DFT results

1. PrScO3(100) (Pnma)/Si3Ge(112) (P-4m2) [diamond structure (110)]: r²SCAN+rVV10 work of separation 1.92 J/m², shortest distance across 1.73 Å, interface dipole -1.76 eV
2. BaSiF6(11-20) (R-3m)/RbErO2(0001) (R-3m): r²SCAN+rVV10 work of separation 0.21 J/m², shortest distance across 2.94 Å, interface dipole -0.04 eV
3. MoP(10-11) (P-6m2)/AlInAs2(100) (P-4m2) [zincblende (110)]: r²SCAN+rVV10 (remark: this method failed a lab check: work of separation) work of separation 1.85 J/m²
4. MgPd(110) (Pm-3m)/ZrO2(110) (Pca21), fit 2: r²SCAN+rVV10 (remark: this method failed a lab check: work of separation) work of separation 1.27 J/m²
5. I-42d CdSnP2(100) on I41/amd BaCu2O2(001): r²SCAN+rVV10 work of separation 1.05 J/m², shortest distance across 1.60 Å, interface dipole 1.65 eV
6. LaRhO3(001) (Pnma)/Ge3N4(10-10) (P31c): r²SCAN+rVV10 work of separation 1.92 J/m², shortest distance across 1.81 Å, interface dipole -2.09 eV
7. Ti(10-10) (P63/mmc)/LaRhO3(110) (Pnma): r²SCAN+rVV10 (remark: this method failed a lab check: work of separation) work of separation 6.31 J/m²
8. Na(110) (Im-3m)/WS2(0001) (P63/mmc): r²SCAN+rVV10 (remark: this method failed a lab check: work of separation) work of separation 0.59 J/m²
9. LiCl(100) (Fm-3m)/HfO2(010) (Pbca): r²SCAN+rVV10 work of separation 1.30 J/m², shortest distance across 1.85 Å, interface dipole -1.46 eV
10. Mn2Au(001) (I4/mmm)/HoHg(100) (Pm-3m): r²SCAN+rVV10 work of separation 3.54 J/m², shortest distance across 2.81 Å, contact potential 1.32 eV
11. R-3m LiRhO2(10-14) on Pm-3m BaSnO3(100): r²SCAN+rVV10 work of separation 2.61 J/m², shortest distance across 2.07 Å, interface dipole 0.166 eV
12. Ag(111) (Fm-3m)/Si2CN4(100) (Aea2): r²SCAN+rVV10 (remark: this method failed a lab check: work of separation) work of separation 0.896 J/m²
13. Ti5Te4(100) (I4/m)/GaSb(110) (F-43m): r²SCAN+rVV10 (remark: this method failed a lab check: work of separation) work of separation 0.35 J/m²
14. In(101)/N-terminated δ-MoN-type MoN(11−20) stack: r²SCAN+rVV10 work of separation 0.900 J/m², work of adhesion (at most twice the metal's surface energy) 0.904 J/m², contact angle 41.4 degrees, spacing 1.59 Å
15. TaRu(101) (P4/mmm)/ZrO2(111) (Fm-3m): r²SCAN+rVV10 (remark: this method failed a lab check: work of separation) work of separation 2.35 J/m²
16. RuAl(110)/MnP-type NiGe(011) stack: r²SCAN+rVV10 (remark: this method failed its lab check) work of separation 3.04 J/m², work of adhesion (at most twice the metal's surface energy) 3.04 J/m², contact angle 83 degrees
17. Al2O3(0001) (R-3c)/BaSiO3(001) (P212121): r²SCAN+rVV10 work of separation 1.84 J/m², shortest distance across 1.77 Å, interface dipole 0.843 eV
18. PbSb2O6(10-11) (P-31m)/CdS(10-10) (P63mc): r²SCAN+rVV10 work of separation 0.651 J/m², shortest distance across 1.64 Å, interface dipole 0.195 eV
19. Pd3P2S8(0001) (P-3m1)/HgF2(111) (Fm-3m): r²SCAN+rVV10 work of separation 0.15 J/m², shortest distance across 3.07 Å, interface dipole -0.47 eV
20. P-62m Pd2Si(11-21) on R-3m LiCoO2(0001): r²SCAN+rVV10 (remark: this method failed a lab check: work of separation) work of separation 0.860 J/m²
21. P-3m1 PtTe2(0001) on C2/c SrSiO3(11-1), fit 3: r²SCAN+rVV10 (remark: this method failed a lab check: work of separation) work of separation 0.306 J/m²
22. Ag(111) (Fm-3m)/Pd3Sn(111) (Pm-3m): r²SCAN+rVV10 work of separation 2.58 J/m², shortest distance across 2.84 Å, contact potential -0.118 eV
23. PdCoO2(01-15) (R-3m)/CdSe(10-10) (P63mc): r²SCAN+rVV10 (remark: this method failed a lab check: work of separation) work of separation 1.40 J/m²
24. La2O3(0001) (P-3m1)/Sm2O2S(0001) (P-3m1): r²SCAN+rVV10 work of separation 2.18 J/m², shortest distance across 2.35 Å, interface dipole -0.488 eV